| Crystal | Symmetry | Theory | Result |
|---|---|---|---|
| BaLaIn | P4/nmm | r²SCAN | abs. cross section per particle volume (small sphere in water, 400–700 nm) 24 μm²/μm³; abs. cross section per particle volume (small sphere in water, 700–1350 nm) 6.0 μm²/μm³ |
| LaGa2Sn | P4/mmm | r²SCAN | resistivity–mean free path product along the worst axis 10.8 ×10⁻¹⁶ Ω m² |